First-principles data

Ru3HgC (Pm-3m) was studied in PET-OMat-S (machine-learned potential), where its volume of the conventional unit cell equals 69.02 Å³ and its number of formula units Z equals 1.